DFT results

Mg3TiCu2 [P4/nmm] by DFT (r2SCAN) → magnetic moment per formula unit 0.00 μB
Ni5I2O12 [P1] by r²SCAN+rVV10 → total magnetic moment 6.00 μB per formula unit
MnZnO2 [Pna21] by DFT (r2SCAN) → net magnetic moment 0.00 μB/formula unit
MoBaF6 [R-3m] by PBEsol+U+SOC (remark: another spin order may be lower) → net magnetic moment per formula unit 1.99 μB
Mg6SeS5 [P-4m2] by hybrid DFT (HSE06) → magnetic moment per formula unit 0.00 μB
Mo2CuZnO8 [P-1] by DFT (PBEsol) (remark: doubtful; another spin order may be lower) → net magnetic moment 1.0 μB/formula unit
PdRu2Co [P4/mmm] by TASK (remark: doubtful; another spin order may be lower) → net moment per formula unit 3.42 μB
MoPt2-type Ni2Cr by DFT (r2SCAN) → magnetic moment 0.00 μB/formula unit
SnCaN2 [R-3m] by r²SCAN+rVV10 → total spin moment 0.00 μB/formula unit
Ba12TiO20 [I4/mmm] by DFT (r2SCAN) → net magnetic moment 0.00 μB/formula unit
Bi4Sn2AuNi [P21/m] by r²SCAN+rVV10 → net moment 0.00 μB/formula unit
TiMn2Mg2 [I4/mmm] by mBEEF (remark: doubtful; another spin order may be lower) → net moment 5.51 μB/formula unit